First-principles data

Task: estimate the r²SCAN+U result for orthorhombic CuF2MnO4Sb in #33.
Answer: largest altermagnetic splitting 0.12 eV, mean altermagnetic splitting 0.018 eV and lead of the best altermagnetic order over the best other 0.5 meV per magnetic atom